Calculated properties

DFT-r2SCAN gives Ga$_{4}$CrGe (C2/m, No. 12) a volume of 18.3 Å³/atom.
r2SCAN+U shifted to the HSE06 gap predicts that Ni$_{2}$GeF$_{8}$ (C2/m, No. 12) has a refractive index at long wavelengths of 1.53, an electronic permittivity of 2.33, a refractive index at 589 nm of 1.54, a birefringence at long wavelengths of 0.016, a birefringence at 589 nm of 0.016 and a Abbe number of 70.